First-principles data

crystal  symmetry  case  functional  remark  result
LaRhSn2  Cmcm  -  DFT (r2SCAN)  -  n(Sn 5s) per atom summed over filled states 1.3; centre of gravity of the occupied Sn 5s states with respect to the Fermi energy -7.54 eV; n(Sn 5p) per atom summed over filled states 2.6; centre of gravity of the occupied Sn 5p states with respect to the Fermi energy -2.68 eV
cubic GaAs  -  holes  r²SCAN+SOC  The undoped crystal's own electrons and holes change the coefficient by 10 μV/K or more up to 10¹⁸ per cm³ at 900 K, and the second set's often at heavier doping and lower temperature too. Those values hang on the gap, and on giving electrons and holes the same relaxation time. r2SCAN usually makes a gap too narrow. HSE06 gives these bands a gap of 1.26 eV  max. power factor/τ (Seebeck magnitude ≥ 100 μV/K, T = 300 K) 6.1 ×10¹⁰ W/(m K² s); max. power factor/τ (Seebeck magnitude ≥ 100 μV/K, T = 600 K) 28 ×10¹⁰ W/(m K² s)
Rb2RaBr4  I-42d  -  r²SCAN+SOC  -  valence-band spin-splitting energy 0.00 meV; conduction band spin-splitting energy 0.00 meV
Zr2Cu2SnSiAs2  P-4m2  -  DFT (r2SCAN)  -  electric field gradient V_zz at Si -4.03 ×10²¹ V/m²; Si-site field-gradient asymmetry parameter 0.00; electric field gradient V_zz at As 8.27 ×10²¹ V/m²; As-site field-gradient asymmetry parameter 0.02; magnitude of C_Q(As) 62.2 MHz; highest-frequency As NQR line 31.1 MHz